Simulation summary

Sr₃BN₃ (space group P4/mmm) | r²SCAN (remark: without LO-TO splitting) | top optical phonon 1697 cm⁻¹
hexagonal La₂O₃, Si at an interstitial site (Siᵢ), at the chemical potential limit most favorable to the defect | r2SCAN with HSE06 band edges (remark: further charges may be stable) | formation energy with Fermi level at valence band top (charge +3) -5.97 eV | formation energy with Fermi level at valence band top (charge +2) -3.26 eV | formation energy with Fermi level at valence band top (charge 0) 5.08 eV